| Crystal | Space group | Case | Theory | Remark | Maximum stable charge [e] |
|---|---|---|---|---|---|
| o-HfO2 | Pca2_1 | Ti dopant on a Hf site paired with a Sc dopant on a Hf site (TiHf–ScHf) | HSE06 | the host may rearrange around Sc_Hf–Ti_Hf(+2); shallow levels aren't counted | 2 |